Calculated properties

formula, space group, theory, largest linear electro-optic coefficient [pm/V], maximum electro-optic figure of merit n³r [pm/V], maximum electro-optic figure of merit n³r/ε (ε along the field) [pm/V]
ordered Ba0.5Sr0.5Te0.5Se0.5, R3m, r2SCAN and r2SCAN+rVV10, 0.44, 5.16, 0.47
GaScZnO4, R3m, r²SCAN, 1.50, 11.8, 0.72
chalcopyrite Ga0.5Al0.5P, -, r²SCAN, 1.29, 30.8, 2.96
Mg3HgO4, Pmn21, r²SCAN, 4.93, 38.7, 4.03